{"formula": "Al2Si2O7", "sg": "C2/m", "xc": "r2SCAN meta-GGA", "magnetic moment [μB/atom]": 0.00}
{"formula": "Zn(O2)F2", "sg": "P2/c", "xc": "r²SCAN+rVV10", "magnetic moment [μB/atom]": 0.00}
{"formula": "KNd(CO3)2", "sg": "Pmn21", "xc": "r²SCAN+rVV10", "remark": "4f moments left out", "magnetic moment [μB/atom]": 0.00}
{"formula": "Hf4Fe2Ga5", "sg": "P2/m", "xc": "r2SCAN meta-GGA", "magnetic moment [μB/atom]": 0.15}
{"formula": "Fe2PdNi5", "sg": "Pbam", "xc": "GGA-PBEsol", "magnetic moment [μB/atom]": 1.18}
{"formula": "ZrSeS", "sg": "P2_1/m", "xc": "r²SCAN+rVV10", "magnetic moment [μB/atom]": 0.00}
{"formula": "BaCoCl4", "sg": "I4_1/amd", "xc": "r²SCAN+U+rVV10", "magnetic moment [μB/atom]": 0.00}
{"formula": "FePt5", "sg": "C2/m", "case": "biaxially strained by -1% in the (100) plane", "xc": "GGA-PBEsol", "magnetic moment [μB/atom]": 0.74}
{"formula": "Sc8PdCu2", "sg": "C2/m", "xc": "r2SCAN meta-GGA", "magnetic moment [μB/atom]": 0.00}
{"formula": "CaSn2S4", "sg": "Cmmm", "xc": "r²SCAN+rVV10", "magnetic moment [μB/atom]": 0.00}
{"formula": "Ni14ZnSn", "sg": "P4/mmm", "xc": "r2SCAN meta-GGA", "magnetic moment [μB/atom]": 0.53}
{"formula": "MnAl2", "sg": "Pnma", "xc": "r2SCAN meta-GGA", "magnetic moment [μB/atom]": 0.00}